Computed values

When I-42d CuAlTe2(001) on C2/c Li3TaO4(001) is calculated with r2SCAN+rVV10 with HSE06 band edges, the valence offset (film less substrate) is 1.59 eV and the conduction offset (film less substrate) is -2.46 eV.